Computed values

| Formula | Symmetry | Case | Theory | Remark | Static dielectric constant |
|---|---|---|---|---|---|
| Zn8SnGe3O16 | Cm | - | PBEsol | doubtful | 14 |
| K2NaBP2 | C2/m | - | r2SCAN and r2SCAN+rVV10 | - | 8 |
| SiP2Se6 | R3 | - | r2SCAN and r2SCAN+rVV10 | - | 12 |
| Zn3HgS3Se | Amm2 | - | PBEsol | doubtful | 12 |
| CdP2 | Pna2_1 | - | r2SCAN | - | 11 |
| CsTa3O6(SeO3)2 | P-3m1 | - | r2SCAN | has imaginary modes | 44 |
| RbAgO | I4/mmm | - | r2SCAN | - | 6 |
| K4SiGeP4 | I222 | uniaxially strained by +2% along [001], zero transverse strain | PBEsol | - | 11 |